Computed values

Compound & Symmetry & System & Theory & Result \\
\hline
AuInO$_2$ & R$\bar{3}$m & - & r2SCAN shifted to the HSE06 gap & computed excess of the optical onset over the energy gap 2.25 eV; threshold energy for direct absorption of 10 per micrometer 4.20 eV; linear absorption coefficient (direct transitions, 589 nm) 0.00 per μm; ideal PCE at 0.5 μm absorber thickness (direct transitions only) 1.4 % \\
SrSn(PO$_4$)$_2$ & C2/c & free holes & HSE06 + SOC & max. power factor/τ (T = 300 K) 7.7 ×10¹⁰ W/(m K² s); max. power factor/τ (T = 600 K) 17 ×10¹⁰ W/(m K² s); max. power factor/τ (T = 900 K) 20 ×10¹⁰ W/(m K² s) \\
La$_6$Ir$_3$Ga & P2$_1$/m & - & r²SCAN & calculated density 8.20 g/cc; energy relative to competing phases 25 meV per atom; E$_{coh}$ 5.48 eV atom⁻¹; total density of states (TDOS) at E$_F$ 0.60 per eV per atom \\
TaSe$_3$ & P2$_1$/m & at 600 K & r2SCAN+rVV10 & frequency at 50% cumulative lattice thermal conductivity 38 1/cm; frequency at 90% cumulative lattice thermal conductivity 112 1/cm \\